Calculated properties

crystal, space group, case, method, thickness for OD 3 at 193 nm [nm], film refractive index at 193 nm, k_film(193 nm)
RuLiO2, "Pnnm, orthorhombic", gap: HSE06, "r2SCAN, with independent particles", 66, 2.39, 1.57